Simulation summary

r2SCAN with HSE06 band edges predicts that Sc on Ba's site in BaAgScS3 (Pnma) (remark: further charges may be stable) has a ZPL (h⁺ capture at q = 0) of 1.62 eV, a Franck–Condon shift for hole capture at charge 0 of 0.30 eV, an average phonon energy ⟨ħω⟩ for hole trapping at a defect of charge 0 of 33 meV, a lower limit on the Huang–Rhys factor for hole capture by a center of charge 0 of 9.1, a classical activation energy for non-radiative capture of a hole by the defect with charge 0 of 1.45 eV and an E_em (radiative h⁺ capture, initial charge 0) of 1.32 eV.
r2SCAN with HSE06 band edges predicts that a Mg_Y center in Al4Y2Sr6O15 (C2) has a ZPL energy for electron capture by the 0 charge state of 4.41 eV, a relaxation energy for electron capture in charge state 0 of 1.28 eV, a mean phonon energy ħω for electron capture at q = 0 of 54 meV, a lower limit of the Huang-Rhys parameter for electron capture at q = 0 of 23.9, a classical barrier for nonradiative electron capture in the 0 charge state of 1.91 eV and an emission maximum assuming radiative electron capture by a center of charge 0 of 3.13 eV.